First-principles data

compound  space group  theory  result
monoclinic KBa2OsO6  P21/c  r2SCAN meta-GGA  mass loss as O2 in the first decomposition step 1.3 %
tetragonal MnFe5Pt2  P-4m2  r2SCAN meta-GGA  largest atom-resolved magnetic moment 3.41 μ_B; magnetisation μ0M 2.07 T; modulus of the electron spin polarization P(EF) 44 %; energetic preference for ferromagnetism over the lowest-lying alternative ordering 74 meV per magnetic atom